Computed values

Q: What does r²SCAN give for ordered Ga0.5Al0.5O (R-3m, #166)?
A: The V/N is 10.3 Å³ per atom.

Q: What does r²SCAN give for Sc2CoAl4Ge2 (I4/mmm)?
A: The L* is 73, the CIE a* is 0.00, the CIELAB b* (+ yellow, − blue) is 0.00 and the colour coordinate C* (CIELAB) is 0.00.

Task: estimate the r2SCAN+rVV10 with HSE06 band edges result for the Rb2O(111) [Fm-3m]/MoO3(100) [Pnma] interface.
Answer: E_v(film) - E_v(substrate) 2.26 eV and E_c(film) - E_c(substrate) 1.80 eV

Task: estimate the LDA result for P2Se (P21/m) (-0.75% biaxial strain in the (001) plane).
Answer: lowest zone-center optical phonon frequency (negative if imaginary) 78.09 cm⁻¹

Task: estimate the HSE06+SOC result for hole carriers in ZnTaO3 (P-1, #2).
Answer: absolute Seebeck coefficient S(T = 900 K) at doping level N = 1e+18 cm⁻³ 738 uV/K, absolute Seebeck coefficient S(T = 900 K) at doping level N = 1e+19 cm⁻³ 540 uV/K, absolute Seebeck coefficient S(T = 900 K) at doping level N = 1e+20 cm⁻³ 343 uV/K and absolute Seebeck coefficient S(T = 900 K) at doping level N = 1e+21 cm⁻³ 157 uV/K

Q: What does Boltzmann equation in r2SCAN+rVV10, with Sb's mass set to 74.9 give for ZnInSbTe (R3m, #160) (temperature: 300, mass of: Sb, mass: 74.9)?
A: The relative coherence contribution to the lattice thermal conductivity at 300 K (BTE, r2SCAN, one element's mass changed) is 0.70 %, the r2SCAN BTE 4ph share of heat-carrying phonon scattering at T = 300 K with mass substitution on one element is 21.6 %, the phonon mean free path at 50% cumulative lattice thermal conductivity at 300 K (BTE, r2SCAN, one element's mass changed) is 90.0 nm, the lattice thermal conductivity along the a axis at 300 K from the Boltzmann transport equation in r2SCAN with the atomic mass of one element changed is 7.74 W/(m K), the phonon thermal conductivity along the b axis at T = 300 K from r²SCAN Boltzmann transport calculations with the mass of one atomic species modified is 7.74 W/(m K) and the lattice thermal conductivity along the c axis at 300 K (BTE, r2SCAN, one element's mass modified) is 7.79 W/(m K).

Q: What does r²SCAN give for the (001) surface of Sc8RhPd2 (C2/m) (ending in half a plane of ScPd over Sc)?
A: The mean surface energy γ is 1.48 J m⁻² and the mean tensile surface stress averaged over in-plane directions is 1.7 N/m.

Q: What does rMS-RPBEl give for Sc4SbAsS2 (R-3m, #166) (2 + 2 superlattice)?
A: The DOS near E_F (about ±0.4 eV) is 0.399 states/eV per atom.

Q: What does PBEsol give for Ta2Mo3 (Fmmm)?
A: The DOS near E_F (about ±0.2 eV) is 0.557 states/eV per atom, the isotropic shear modulus μ (Hill approximation) is 98.00 GPa, the VRH Young's modulus is 260.0 GPa, the ν_VRH is 0.326, the isotropic aggregate V_P is 5.338 km s⁻¹ and the polycrystalline transverse sound velocity is 2.710 km s⁻¹.

Task: estimate the r2SCAN+U result for ZnCo3O7 (R-3, #148) (at 600 K).
Answer: a-axis phonon thermal conductivity κ_ph 13 W/(m K), b-axis lattice thermal conductivity 13 W/(m K) and c-axis phonon thermal conductivity k_ph 3.4 W/(m K)

Task: estimate the r2SCAN+rVV10 result for GaSe (C2/m).
Answer: upper limit of the phonon spectrum 313 cm⁻¹, centroid of the phonon DOS 162 cm⁻¹, Debye temp. (from avg. phonon frequency) 311 K, width of the widest forbidden frequency range between phonon bands 20 cm⁻¹, zero-point energy (ZPE) 30.2 meV per atom and specific heat at constant volume at 298 K 0.316 kJ/(kg K)
Experimentally, GaSe (hexagonal, P63/mmc) has a Debye temperature of 190 K (0 K).

Q: What does HSE06+SOC give for holes in GaAl7N8 (Cm)?
A: The absolute Seebeck coefficient S(T = 600 K) at doping level N = 1e+18 cm⁻³ is 664 uV/K, the absolute Seebeck coefficient S(T = 600 K) at doping level N = 1e+19 cm⁻³ is 467 uV/K, the absolute Seebeck coefficient S(T = 600 K) at doping level N = 1e+20 cm⁻³ is 277 uV/K and the absolute Seebeck coefficient S(T = 600 K) at doping level N = 1e+21 cm⁻³ is 142 uV/K.